Calculated properties

formula  symmetry  system  functional  result
SbRh3  Pm-3m  +1.2% biaxial strain in the (001) plane  HISS  wavenumber of the lowest-lying optical phonon at the Brillouin zone centre (negative if imaginary) 121.5 cm⁻¹
Ba₆Te₃SeS₂  C2/m, no. 12  for T = 600 K  r2SCAN+rVV10  median MFP of heat-carrying phonons 17 nm; thermal-conductivity-weighted median phonon group velocity 1.7 km s⁻¹; median relaxation time τ of the heat carriers 8.3 ps
HfNi4Ga3  P4/mmm  -  r²SCAN  ρλ product along the least favorable axis 10.7 ×10⁻¹⁶ Ω m²
larnite (Ca₂SiO₄)  -  -  r²SCAN  C11 190 GPa; C12 54.5 GPa; C13 70.6 GPa; C22 230 GPa; C23 65.0 GPa; C33 189 GPa